Computed values

Bi2NbO4Cl3 (space group No. 11), (001) face by r2SCAN+rVV10 → surface semilocal ionisation energy 7.57 eV, surface semilocal electron affinity 5.66 eV